Calculated properties

Q: What does r2SCAN give for cubic InPt4Tb(111) surface (space group F-43m, No. 216) (outermost layer 3 Pt, subsurface Tb)?
A: The work function Φ is 5.2 eV.

Q: What does r²SCAN+U give for monoclinic Fe2Zn4O7 (space group P2/m, No. 10)?
A: The magnetization M is 0.0 Bohr magnetons per atom.